Q: What does DFT (PBEsol) give for Sc8Te3Se9 (space group No. 5)?
A: The unit cell volume (40 atoms) is 979.3 Å³ and the volume per atom is 24.48 Å³.

Q: What does PBE+D3(BJ) give for ZrMoS4 (space group No. 187)?
A: The cell volume V (6 atoms) is 115.8 Å³ and the volume per atom is 19.31 Å³.

Q: What does MACE-MPA-0 (machine-learned potential) give for Ta3MoW2Al2 (space group No. 107)?
A: The unit cell volume (16 atoms) is 261.4 Å³.

Task: estimate the HSEsol result for BaPbHf2S6 (space group No. 11).
Answer: conventional cell volume 464.2 Å³ and number of atoms in the cell 20